Calculated properties

Crystal	Symmetry	System	Method	Remark	Average electron effective mass [m_0]
PbSnZn2Te4	I-4	-	PBEsol	-	0.44
NbOF3	P-421m	-	r2SCAN+rVV10	-	1.30
KPbMgCl6	P-31c	-	r2SCAN+rVV10	-	20.00
SrB2S4	Cc	-	r²SCAN	-	1.20
HgInGaSe4	I-4	-	r2SCAN+rVV10	-	0.13
Sr4CaCdN2Bi2	P4/mmm	1 + 1 superlattice	TASK	-	0.20
Ga2Se5	I4/m	-	HSE06	-	0.24
NaLiCe2Br8	P2/m	-	r2SCAN+U	-	27.00
Ba4BiCl5	Immm	-	LDA	-	0.37
KFe2IO6	R3	-	PBEsol	doubtful: two programs disagree under PBEsol	6.75
Ti4N4SO	Cm	-	LDA	-	1.05
YHf2NbO8	I-4m2	-	r²SCAN	doubtful: the result may have an error that comes from the set-up or the analysis	0.98